First-principles data

Crystal & Symmetry & Method & Remark & Result \\
\hline
PtAgPb & Imma & EAM (force field) & doubtful: it relaxed to a cell whose proportions differ from the given one's by over 8% & conventional cell volume (12 atoms) 243.6 Å³ \\
Zr$_2$Nb$_3$N$_5$ (zirconium niobium nitride) & R-3m & r2SCAN & - & unit cell volume (hexagonal axes, Z = 3) 337.0 Å³ \\
Na$_4$CdSb$_2$ (sodium cadmium antimonide) & R-3m & r²SCAN+rVV10 & - & cell volume (hexagonal axes) 699.7 Å³; number of formula units Z 3; volume per atom 33.32 Å³ \\
Sc$_5$SiS$_4$ & I4/m & PBEsol & - & unit-cell volume (20 atoms) 352.1 Å³; volume per atom 17.60 Å³ \\
xenon & P6$_3$/mmc & r²SCAN+D3(BJ) & - & volume of the unit cell (2 atoms) 122.4 Å³ \\
In$_4$NP$_2$As & P-4m2 & r2SCAN & - & unit cell volume (Z = 1) 187.3 Å³ \\
orthorhombic La$_2$CoO$_4$ & - & r2SCAN & - & cell volume 385.8 Å³; number of atoms in the cell 28 \\
Ga3Al2As5 & R3m & PBEsol+D3 & - & unit-cell volume (hexagonal axes) 685.5 Å³; number of formula units Z 3; volume per atom 22.85 Å³ \\
Sr$_2$YUO$_6$ (strontium yttrium uranium oxide) & P2$_1$/c & r²SCAN+U & - & volume of the conventional unit cell 307.2 Å³; number of formula units Z 2 \\
Ru$_4$AlSi$_3$ (ruthenium aluminum silicide) & R-3m & r2SCAN & - & conventional cell volume (hexagonal axes, Z = 3) 299.3 Å³ \\
MgCu$_4$Ge$_2$ (magnesium copper germanide) & R-3m & r2SCAN & - & volume of the unit cell (hexagonal axes) 307.9 Å³; number of formula units Z 3; volume per atom 14.66 Å³ \\
copper gallium oxide & P3m1 & MACE-MPA-0 (machine-learned potential) & - & conventional cell volume (4 atoms) 50.66 Å³; volume per atom 12.67 Å³ \\